Simulation summary

r²SCAN+rVV10 gives the (111) surface of SrBiSe2F (space group P4/nmm) (ending in half a plane of F over Se, from the bulk band edges) an E_vac − E_VBM of 5.16 eV.

hybrid DFT (HSE06) predicts that the (110) surface plane of Y3CoO6 (yttrium cobalt oxide) (space group #36) (outermost layer O, subsurface Y, from the bulk band edges) has an E_vac − E_VBM of 5.97 eV.

DFT (r2SCAN) predicts that the (0001) surface of B6O (space group R-3m) (ending in O over 3 B, from the bulk band edges) has an E_vac − E_VBM of 5.57 eV.

DFT (r2SCAN) predicts that the (14-50) surface plane of La3RhO6 (lanthanum rhodium oxide) (space group #148) (outermost layer LaO2, subsurface LaRhO2, from the bulk band edges) has an E_vac − E_VBM of 3.57 eV.

DFT (r2SCAN) gives the (001) surface plane of CdZnS2 (cadmium zinc sulfide) (space group #122) (outermost layer Cd (out of CdZn), subsurface 2 S, from the bulk band edges) an E_vac − E_VBM of 5.64 eV.

DFT (r2SCAN) gives the (100) surface of half-Heusler TiRhSb (space group F-43m) (ending in half a plane of Rh over TiSb, from the bulk band edges) an E_vac − E_VBM of 4.36 eV.

DFT (r2SCAN) predicts that the (010) surface plane of V2SiO5 (space group #2) has an E_vac − E_VBM of 4.84 eV.

DFT (r2SCAN) gives the (001) surface plane of Ca3Al2TiO8 (calcium aluminum titanium oxide) (space group #4) (outermost layer 2 O, subsurface Ti, from the bulk band edges) an E_vac − E_VBM of 6.63 eV.

r²SCAN+U gives the (100) surface of Lu3BiMo2O12 (space group P21/c) an E_vac − E_VBM of 6.66 eV.

DFT (r2SCAN) gives the (11-1) surface of HfSi2O6 (space group C2/c) (ending in O over Si, from the bulk band edges) an E_vac − E_VBM of 8.72 eV.

DFT (r2SCAN) predicts that the (001) surface plane of Rb2Ag(SCN)3 (space group #14) (outermost layer S, subsurface Ag, from the bulk band edges) has an E_vac − E_VBM of 5.52 eV.

hybrid DFT (HSE06) gives the (011) surface plane of C2H7N4NaO2 (space group #62) (outermost layer H, subsurface H3N, from the bulk band edges) an E_vac − E_VBM of 6.89 eV.

hybrid DFT (HSE06) predicts that the (01-12) surface of CuTi2(PO4)3 (space group R-3c) (ending in half a plane of Cu over O, from the bulk band edges) has an E_vac − E_VBM of 7.18 eV.

hybrid DFT (HSE06) predicts that the (001) surface plane of Zn2Sn2Sb3P (space group #5) (outermost layer half a plane of Sb, subsurface Zn, from the bulk band edges) has an E_vac − E_VBM of 4.43 eV.

r²SCAN+rVV10 gives the (001) surface plane of C6H5O4N3 (space group #14) an E_vac − E_VBM of 6.09 eV.

hybrid DFT (HSE06) predicts that the (10-12) surface plane of ScAl3C3 (scandium aluminum carbide) (space group #194) (outermost layer half a plane of C, subsurface Al, from the bulk band edges) has an E_vac − E_VBM of 4.54 eV.